At the PBEsol level, ScCu2GaO4 (space group P-3m1) (+1.5% biaxial strain in the (0001) plane) shows an elastic strain energy of 3.547 meV atom⁻¹ and an average of the two in-plane principal stresses (tension taken as positive) of 3.439 GPa.

According to vdW-DF-cx, MgZn₃O₄ (space group Cmmm) (-0.8% uniaxial strain along [100]) has an elastic strain energy of 0.314 meV atom⁻¹ and a uniaxial stress (+ tensile, − compressive) of -1.317 GPa.